Computed values

- tetragonal Cs3AgF6 (I4/mmm): AFQMC on cohesion (against r²SCAN) auxiliary-field quantum Monte Carlo correction to the cohesive energy -0.08 eV/atom